## Hf3TiS5Se3, neutral Se vacancy (site 1 of 3) in a sheet, 36-atom cell
HSE results
remark: doubtful
CBM depth below vacuum: 4.89 eV